First-principles data

At the r2SCAN+rVV10 level, K2LiFeI6 (P21/c) shows a volumetric mass density of 4.29 g/cm3, a decomposition energy (negative if stable) of 49 meV atom⁻¹ and an atomisation energy per atom of 2.75 eV atom⁻¹.